{"formula": "WFe2Ni", "sg": "P4/mmm", "case": "at 7.5 GPa", "xc": "PBEsol", "net spin moment [μ_B/atom]": 0.0}
{"formula": "NaTl2UI8", "sg": "P2/m", "xc": "r²SCAN+U", "net spin moment [μ_B/atom]": 0.0}
{"formula": "Ca6Tc2N6H", "sg": "R-3", "xc": "r2SCAN", "net spin moment [μ_B/atom]": 0.0}
{"formula": "RbLuCoO3", "sg": "Cmcm", "xc": "r²SCAN+U", "net spin moment [μ_B/atom]": 0.0}